{"formula": "V2Ni3Si", "sg": "R-3m", "xc": "r2SCAN", "density [g/cc]": 7.21, "formation energy with respect to competing phases [meV per atom]": -6, "E_coh per atom [eV per atom]": 5.09, "electronic DOS g(EF) [per eV per atom]": 0.95}
{"formula": "lithium bismuth oxide (LiBiO2)", "sg": "P4/nmm", "xc": "r2SCAN+rVV10", "density [g/cc]": 7.50, "formation energy with respect to competing phases [meV per atom]": 61, "E_coh per atom [eV per atom]": 4.04}
{"formula": "IrPS", "sg": "Pmn21", "experiment": "IrPS (pyrite type): density 9.4 g/cm³ (298 K, X-ray density)", "xc": "r2SCAN", "density [g/cc]": 9.03, "formation energy with respect to competing phases [meV per atom]": 46, "E_coh per atom [eV per atom]": 5.33}
{"formula": "copper beryllium phosphide (CuBeP)", "sg": "F-43m", "xc": "r2SCAN", "density [g/cc]": 4.56, "formation energy with respect to competing phases [meV per atom]": 78, "E_coh per atom [eV per atom]": 3.85}
{"formula": "Cl6TeTl2", "sg": "Fd-3m", "xc": "r2SCAN+rVV10", "density [g/cc]": 1.64, "formation energy with respect to competing phases [meV per atom]": 159, "E_coh per atom [eV per atom]": 2.55}
{"formula": "barium strontium zirconium oxide (BaSrZr2O6)", "sg": "Imm2", "xc": "r2SCAN", "density [g/cc]": 5.80, "formation energy with respect to competing phases [meV per atom]": 13, "E_coh per atom [eV per atom]": 6.81}
{"formula": "AgHF2", "sg": "P4/mmm", "xc": "r2SCAN+D4", "density [g/cc]": 5.24, "formation energy with respect to competing phases [meV per atom]": 0}
{"formula": "Ba2YCu4O8", "sg": "Cmmm", "experiment": "density 6.1 g/cm³", "xc": "r2SCAN", "density [g/cc]": 6.15, "formation energy with respect to competing phases [meV per atom]": -10, "E_coh per atom [eV per atom]": 5.00, "electronic DOS g(EF) [per eV per atom]": 0.15}
{"formula": "1T-lithium titanium disulfide", "xc": "r2SCAN", "density [g/cc]": 3.04}
{"formula": "BGa3P4", "sg": "P-43m", "xc": "PBEsol", "density [g/cc]": 4.040, "average nearest-neighbor distance ⟨dNN⟩ [Å]": 2.153, "unit-cell edge length a [Å]": 5.209, "average distance from B to its 4 nearest neighbors [Å]": 2.044, "average distance from Ga to its 4 nearest neighbors [Å]": 2.335}
{"formula": "potassium lithium phosphide (K3Li3P2)", "sg": "R-3m", "xc": "LAK", "density [g/cc]": 1.59, "formation energy with respect to competing phases [meV per atom]": 28}
{"formula": "K2O6PV", "sg": "Cc", "xc": "PBEsol", "density [g/cc]": 2.54}
{"formula": "Li2Sr3Ni3P2", "sg": "R-3m", "xc": "r2SCAN", "density [g/cc]": 4.21, "formation energy with respect to competing phases [meV per atom]": 55, "E_coh per atom [eV per atom]": 3.58, "electronic DOS g(EF) [per eV per atom]": 0.45}
{"formula": "NiAs-type titanium monoarsenide", "xc": "r2SCAN", "density [g/cc]": 5.78, "formation energy with respect to competing phases [meV per atom]": 7, "E_coh per atom [eV per atom]": 4.83, "electronic DOS g(EF) [per eV per atom]": 0.80}
{"formula": "barium hexafluoroantimonate", "sg": "P-1", "xc": "r2SCAN+rVV10", "density [g/cc]": 4.86, "formation energy with respect to competing phases [meV per atom]": -52, "E_coh per atom [eV per atom]": 4.17}
{"formula": "sodium magnesium antimonide (NaMg4Sb3)", "sg": "R-3m", "case": "ISPIN = 1", "xc": "r2SCAN+rVV10", "density [g/cc]": 3.61, "E_coh per atom [eV per atom]": 2.64}
{"formula": "intermetallic CaZnGa", "sg": "Imm2", "xc": "r2SCAN", "density [g/cc]": 4.69, "formation energy with respect to competing phases [meV per atom]": -11, "E_coh per atom [eV per atom]": 2.62, "electronic DOS g(EF) [per eV per atom]": 0.32}
{"formula": "barium tungsten oxide (Ba2WO5)", "sg": "C2/m", "case": "ISPIN = 1", "xc": "r2SCAN", "density [g/cc]": 7.29, "E_coh per atom [eV per atom]": 6.24}
{"formula": "LiO4ScSi", "sg": "Cmcm", "xc": "r2SCAN", "density [g/cc]": 3.28, "formation energy with respect to competing phases [meV per atom]": 31, "E_coh per atom [eV per atom]": 6.29}
{"formula": "TlSc(SO4)2", "sg": "P-3m1", "xc": "r2SCAN+rVV10", "density [g/cc]": 3.96, "formation energy with respect to competing phases [meV per atom]": 12, "E_coh per atom [eV per atom]": 4.99}
{"formula": "scandium nickel antimonide (ScNiSb)", "sg": "Pnma", "xc": "PBE", "density [g/cc]": 6.80, "formation energy with respect to competing phases [meV per atom]": 144, "E_coh per atom [eV per atom]": 4.61, "electronic DOS g(EF) [per eV per atom]": 0.22}
{"formula": "Ga5P6H3", "sg": "P1", "xc": "r2SCAN", "density [g/cc]": 3.56, "formation energy with respect to competing phases [meV per atom]": 50, "E_coh per atom [eV per atom]": 3.30}
{"formula": "barium nickel sulfide (BaNiS2)", "sg": "I212121", "experiment": "BaNiS2 (tetragonal, P4/nmm): density 4.93 g/cm³ (single crystal, from cell volume, X-ray)", "xc": "r2SCAN", "density [g/cc]": 4.66, "formation energy with respect to competing phases [meV per atom]": 119, "E_coh per atom [eV per atom]": 4.49}
{"formula": "PaI3", "sg": "P63/mmc", "experiment": "PaI3 (Cmcm): density 6.69 g/cm³ (298 K)", "xc": "r2SCAN+rVV10", "density [g/cc]": 5.23, "formation energy with respect to competing phases [meV per atom]": 81, "E_coh per atom [eV per atom]": 3.84}